r²SCAN+U predicts that Ba3MnTa2O9 [P-3m1] (remark: without LO-TO splitting) has an ω_max(Γ) of 814 cm-1.